First-principles data

We ran r2SCAN+rVV10 on C<sub>12</sub>H<sub>9</sub>BBr<sub>6</sub>MoN<sub>4</sub>O<sub>2</sub> (space group #2) and found that its absolute value of eQV_zz/h at the boron nucleus is 1.66 MHz and its highest B NQR frequency is 0.862 MHz.